Calculated properties

Formula  Space group  Case  Functional  Remark  Result
Cu₂CdGeTe₂Se₂  C2  Cu vacancy, at the allowed chemical potentials that minimize its formation energy  r2SCAN+rVV10 with HSE06 band edges  -  charge-state 0 formation energy (E_F at the VB maximum) 0.43 eV; charge-state -1 formation energy (E_F at the VB maximum) 0.47 eV
Ag2HfF6  P-62m  O on F's site, site 3f at 0.23 0 0, in the growth that favours it most  r2SCAN with HSE06 band edges  further charges may be stable  charge-state -1 formation energy (E_F at the VB maximum) 3.71 eV
2H-cuprous aluminate  P6₃/mmc  Cu-on-Al antisite, at the allowed chemical potentials that minimize its formation energy  r2SCAN with HSE06 band edges  further charges may be stable  charge-state -1 formation energy (E_F at the VB maximum) 1.99 eV; charge-state -2 formation energy (E_F at the VB maximum) 4.94 eV
MgCoBO₄  Pnma  N replacing O, 4c site (0.42, 0.25, 0.25), most favorable growth conditions for this defect  r2SCAN with HSE06 band edges  -  charge-state +1 formation energy (E_F at the VB maximum) 1.98 eV; charge-state 0 formation energy (E_F at the VB maximum) 3.25 eV; charge-state -1 formation energy (E_F at the VB maximum) 6.13 eV
zincblende GeSi  -  Al replacing Si, at the allowed chemical potentials that minimize its formation energy  r2SCAN with HSE06 band edges  -  charge-state 0 formation energy (E_F at the VB maximum) 0.70 eV; charge-state -1 formation energy (E_F at the VB maximum) 0.74 eV
FeSbSe  P2₁/c  Sb vacancy, at the allowed chemical potentials that minimize its formation energy  r2SCAN with HSE06 band edges  further charges may be stable  charge-state +2 formation energy (E_F at the VB maximum) 0.48 eV; charge-state 0 formation energy (E_F at the VB maximum) 1.78 eV; charge-state -1 formation energy (E_F at the VB maximum) 2.62 eV; charge-state -2 formation energy (E_F at the VB maximum) 3.33 eV; charge-state -3 formation energy (E_F at the VB maximum) 4.58 eV
Tl₂GeSe₃  P1̄  Ge-on-Se antisite, most favourable growth environment for this defect, position 2i, (x, y, z) = (0.48, 0.6, 0.74)  r2SCAN+rVV10 with HSE06 band edges  further charges may be stable  charge-state -2 formation energy (E_F at the VB maximum) 4.22 eV
MgGe₂O₅  P1̄  Li replacing Mg, at the allowed chemical potentials that minimize its formation energy  r2SCAN with HSE06 band edges  further charges may be stable  charge-state 0 formation energy (E_F at the VB maximum) 1.51 eV; charge-state -1 formation energy (E_F at the VB maximum) 2.94 eV